First-principles data

- CaFe2Si2 (space group I4/mmm): r²SCAN (remark: the magnetic order is undecided) abs((N_↑ − N_↓)/(N_↑ + N_↓)) at EF 58 %